First-principles data

r2SCAN+rVV10 run on yttrium gallium telluride Y3GaTe6 in Cmc21, no. 36 finished: effective mass of holes in the a direction = 0.19 m_0, c-axis hole mass mh,c = 0.84 m_0, effective mass of holes in the b direction = 32 m_0
r2SCAN run on Ca-Rh-Zn compound Ca2Rh3Zn in R-3m, no. 166, +1% [0001] uniaxial strain finished: mean lateral strain ε_lat = -0.238 %
r2SCAN+U+rVV10 run on rubidium manganese chloride Rb3Mn2Cl7 in I4/mmm, no. 139 finished: stiffness matrix element C11 = 55.2 GPa, stiffness matrix element C12 = 14.6 GPa, stiffness matrix element C13 = 17.1 GPa, stiffness matrix element C33 = 52.7 GPa, stiffness matrix element C44 = 7.8 GPa, stiffness matrix element C66 = 15.4 GPa
r2SCAN+rVV10 shifted to the HSE06 gap run on calcium bismuth selenide CaBi2Se4 in Cmcm, no. 63 finished: calculated energy difference ΔE (absorption onset minus band gap) = 0.24 eV, optical absorption edge at 10 μm⁻¹ (direct transitions only) = 2.08 eV, optical absorption coefficient for vertical transitions at a wavelength of 589 nm = 12 per μm, ideal solar cell efficiency for a 0.5 μm thick absorber with direct absorption only = 26.6 %
r2SCAN run on calcium molybdenum nitride Ca3MoN3 in P63/m, no. 176 finished: orbital-resolved DOS at EF for Ca 3d (eV⁻¹ per Ca atom) = 0.28, orbital-resolved DOS at EF for Mo 4d (eV⁻¹ per Mo atom) = 0.66, orbital-resolved DOS at EF for N 2p (eV⁻¹ per N atom) = 0.11
r2SCAN+DMFT at 600 K with J = 0.6 eV and a fixed double counting, paramagnetic run on Y-Fe-Al compound YFe4Al8 in I4/mmm, no. 139, j: 0.6, double counting: fixed, bands: r2scan, kelvin: 600 finished: DMFT spectral gap in the paramagnetic state = 0.0 eV, largest dynamically screened local magnetic moment along a single axis in the paramagnetic phase (DMFT) = 0.70 μ_B, maximum root-mean-square z component of the instantaneous local moment in DMFT = 1.74 μ_B
r2SCAN run on Sr2NCl (strontium nitride chloride) in R-3m, no. 166 finished: electron DOS effective mass = 1.3 m_0, effective conduction band density of states (300 K) = 3.7e+19 cm^-3, gap to the next-higher conduction band = 2.01 eV, effective mass of a hole (m*h) = 12 m_0, mh* (DOS) = 22 m_0, hole effective density of states (Nv) at 300 K = 2.6e+21 cm^-3
r2SCAN+rVV10 with HSE06 band edges run on BaB2Se6(001)/CuInS2(110) finished: valence band lineup (film measured from the substrate) = -0.741 eV, conduction band lineup (film measured from the substrate) = 0.661 eV
r2SCAN run on Ti8Fe2ZnCd in I4/mmm, +1.5% uniaxial strain along [001], other dimensions held (remark: without LO-TO splitting) finished: ω_max(Γ) = 337 1/cm
r2SCAN run on Ra2CuSi2O7 in P-421m, no. 113 finished: spacing between the uppermost valence band and the next one of like spin = 0.04 eV
r2SCAN+rVV10 run on CrMoS4Cl in P4/nmm, no. 129 finished: calculated energy gap = 0.00 eV
r2SCAN+rVV10 run on C13H9CoNO5 in C2/c, no. 15 finished: closest H–C contact distance = 1.08 angstrom, closest C–O contact distance = 1.26 angstrom, closest N–O contact distance = 1.33 angstrom, dNN(C–C) = 1.38 angstrom, closest Co–O contact distance = 2.02 angstrom
r2SCAN+U run on InV(PO4)2 in C2/m, at 600 K finished: phonon thermal conductivity (κph) = 5.2 W/m·K, monoisotopic lattice thermal conductivity = 5.2 W/m·K, phonon thermal conductivity κph in grains of size 100 nm = 3.9 W/m·K, phonon thermal diffusivity = 1.7 mm²/s, CV = 3.13 MJ/(m³ K), heat-capacity-weighted relative anharmonic linewidth (% of phonon frequency) = 2.9
r2SCAN+U shifted to the HSE06 gap run on rubidium molybdenum fluoride Rb2MoF7 in Pmn21, no. 31 finished: refractive index extrapolated to infinite wavelength = 1.53, electronic contribution to the dielectric constant = 2.34, index of refraction at 589 nm = 1.55, Δn(λ → ∞) = 0.030, birefringence Δn at 589 nm = 0.028, optical absorption edge at 1 μm⁻¹ (direct transitions only) = 5.21 eV
r2SCAN+rVV10 with HSE06 band edges run on CuBSe2(110)/InS(010) finished: valence band lineup (film measured from the substrate) = 0.530 eV, conduction band lineup (film measured from the substrate) = 0.987 eV
r2SCAN+rVV10 run on SbSBr (antimony sulfobromide) in Pnma, no. 62 finished: Vzz at the Sb nucleus = -22.3 ×10²¹ V/m², Sb quadrupolar asymmetry parameter ηQ = 0.16, Sb NQCC (absolute value) = 292 MHz, highest nuclear quadrupole resonance frequency of antimony = 87.3 MHz, Vzz at the S nucleus = 6.18 ×10²¹ V/m², S quadrupolar asymmetry parameter ηQ = 0.96
r2SCAN+rVV10 run on Li2SrCaBr6 in R3 finished: m* of holes parallel to the (001) plane = 6.6 m_0, c-axis hole mass mh,c = 1.3 m_0
r2SCAN run on strontium vanadium oxide SrV3O8 in C2/m, no. 12, (110) surface, 4.7 Å slab finished: mean NN distance = 1.782 angstrom, distance between the top and bottom atomic planes of the slab = 3.052 angstrom, separation of the closest pair of atoms = 1.634 angstrom
r2SCAN run on Pd5Te in C2/m finished: modulus of rigidity (G) = 36.0 GPa, Young's modulus of elasticity = 99.8 GPa, Poisson's ratio σ = 0.39, density ρ = 11.3 g cm⁻³, bulk modulus −V(∂P/∂V) = 146 GPa, universal anisotropy index A^U = 0.96
r2SCAN run on Ba-Au-Zn compound Ba2AuZn in Amm2, no. 38 finished: g(EF) = 0.82 per eV per atom
HSE06 run on SrPrFe2O5F in Imm2, no. 44 (remark: 4f levels left out) finished: calculated minimum direct energy gap = 3.53 eV
r2SCAN with HSE06 band edges run on BaSr4Au2O8 in I4/mmm, interstitial H, in the growth that favours it most finished: formation energy at the VBM for charge state +1 = -0.41 eV, formation energy at the VBM for charge state 0 = 1.69 eV, formation energy at the VBM for charge state -1 = 4.25 eV
r2SCAN+U run on uranium neptunium oxide U2Np3O10 in P-1, no. 2 finished: net spin moment = 0.87 μB/atom
PBEsol run on scandium indium nitride Sc2InN3 in P-3m1, no. 164 finished: bulk modulus = 202 GPa
r2SCAN run on lanthanum scandium selenide LaScSe2 in R-3m, no. 166 finished: free-carrier plasma frequency = 4.90 eV, root-mean-square Fermi velocity = 6.42 ×10⁵ m/s, ρ0 × λ = 14.1 ×10⁻¹⁶ Ω m², minimum plasma frequency = 4.75 eV, highest plasma frequency ωp in any direction = 5.18 eV, product of resistivity and electron mean free path along the most favourable axis = 12.8 ×10⁻¹⁶ Ω m²
HSE06 run on Sr-Pd-Ga compound SrPd2Ga in R-3m, no. 166 (remark: without LO-TO splitting) finished: ω_max(Γ) = 191 1/cm
r2SCAN+D3(BJ) run on Pt-Ag-Cu compound Pt2AgCu4 in R3m, no. 160 finished: V/N = 13.3 Å³/atom
r2SCAN with HSE06 band edges run on ordered Zr0.75Ti0.25O2 in I-42m, no. 121, vacant O site, Wyckoff position 8i (0.21, 0.21, 0.16) (remark: further charges may be stable) finished: E_ZPL (hole capture, initial charge 0) = 4.04 eV, mean phonon energy Eph for capture of a hole by the 0 charge state = 51 meV, vertical emission energy for radiative hole capture by the 0 state = 3.03 eV
a photodiode's simulation (drift-diffusion, with HSE06's gap and AMSET on r2SCAN's bands) run on LiGe2N3 in Cmc21 finished: bandwidth × quantum efficiency = 0.00 GHz, quantum efficiency at a wavelength of 355 nm = 0.00 %
r2SCAN with HSE06 band edges run on orthorhombic magnesium silicon nitride, N on the Si site finished: FWHM at 300 K of the luminescence from hole capture by a centre of charge -1 = 0.66 eV
r2SCAN run on amorphous Fe0.69W0.05B0.26 (remark: a learned potential made the glass) finished: density ρ = 8.14 g cm⁻³
r2SCAN run on palladium indium iridium oxide PdInIrO6 in P-31c, no. 163 finished: free-carrier plasma frequency = 0.41 eV, root-mean-square Fermi velocity = 0.59 ×10⁵ m/s, ρ0 × λ = 209 ×10⁻¹⁶ Ω m², minimum plasma frequency = 0.10 eV, highest plasma frequency ωp in any direction = 0.49 eV, product of resistivity and electron mean free path along the most favourable axis = 146 ×10⁻¹⁶ Ω m²